When C20H14Br2O2 (P-1, No. 2) is calculated with r²SCAN+rVV10, the average electron effective mass is 8.50 m_0.
We ran r²SCAN+rVV10 on the Ba-Mg-Pt compound Ba2MgPt (R3m, No. 160) and found that its volume is 39 Å³ per atom.
When Ti3VGe4Si4 (C2, No. 5) is calculated with DFT-PBEsol, the density of states within about 0.4 eV of the Fermi energy is 0.344 states/eV per atom.
When CaMgPt2Si2 (calcium magnesium platinum silicide) (P-3m1, No. 164) is calculated with DFT (r2SCAN), the principal EFG component Vzz at the Ca site is -0.97 ×10²¹ V/m², the asymmetry parameter of the electric field gradient at Ca is 0.00, the magnitude of the Ca quadrupole coupling constant is 0.958 MHz, the Ca NQR frequency ν_NQR (highest line) is 0.205 MHz, the principal EFG component Vzz at the Mg site is 0.80 ×10²¹ V/m² and the asymmetry parameter of the electric field gradient at Mg is 0.00.